DFT results

## V6GeSb (space group Pm-3), neutral N interstitial, 32-atom cell
DFT (r2SCAN) results
mean density of states in a window of roughly ±0.4 eV centred on E_F: 0.828 states/eV per atom

## Ta12MoO33 (space group #5)
DFT (r2SCAN) results
elastic stiffness constant C11: 334 GPa
elastic stiffness constant C12: 129 GPa
elastic stiffness constant C13: 89.2 GPa
elastic stiffness constant C22: 365 GPa
elastic stiffness constant C23: 114 GPa
elastic stiffness constant C33: 344 GPa